strontium triarsenide (SrAs₃) (No. 12)
functional: r2SCAN
total spin moment: 0.00 μB/formula unit

RbNa₃TiS₄ (No. 215)
functional: HSEsol
total magnetic moment: 0.00 μB/formula unit

CsRbSc₂O₄ (No. 10)
functional: r2SCAN+rVV10
total spin moment: 0.00 μB per formula unit

DyFe₂B₂ (No. 139)
functional: r2SCAN
remark: 4f moments left out; the magnetic order is undecided
total magnetic moment per formula unit: 2.98 Bohr magnetons

Lu₃O₄Cl (No. 123)
functional: HSE06
total spin moment: 0.00 μB/formula unit

Sr₂FeVO₆ (No. 123)
functional: PBE
remark: other calculations of this phase find no net moment
net magnetic moment: 3.15 μB per formula unit

CaTi(SO₄)₃ (No. 161)
functional: r2SCAN
total magnetic moment per formula unit: 0.00 Bohr magnetons

V₂Pd₂Pt (No. 71)
functional: r2SCAN
total magnetic moment: 0.00 μB/formula unit

Li₄Fe₄MoO₁₀ (No. 12)
functional: r2SCAN+U
net moment: 18.00 μB/formula unit

Zr₃SbN (No. 63)
functional: r2SCAN
net moment per formula unit: 0.00 μB

DyTm₃O₆ (No. 146)
functional: r2SCAN
remark: 4f moments left out
total magnetic moment per formula unit: 0.00 μB

Mn₂SeS (No. 166)
functional: r2SCAN+rVV10
magnetic moment per formula unit: 0.00 μB

Ca₄SbAsO (No. 107)
functional: r2SCAN+rVV10
net magnetic moment: 0.00 μB per formula unit

Na3AlF6 (P21/c)
functional: r2SCAN+rVV10
magnetic moment per formula unit: 0.00 μB

Ti₂GaGeSbTe (No. 115)
functional: r2SCAN
magnetic moment per formula unit: 0.00 μB

MoCo3 (Pm-3m)
functional: OFR2
remark: another spin order may be lower
M_tot: 0.90 μB per formula unit